DFT results

- UZrC2 (10-14) surface in R-3m: r2SCAN meta-GGA ΔE_ads of undissociated H2O at the r²SCAN level -0.72 eV